DFT results

Q: What does PBEsol give for AuP in Imma, No. 74?
A: The lowest optical phonon at the zone centre (negative if imaginary) is 48.48 cm⁻¹.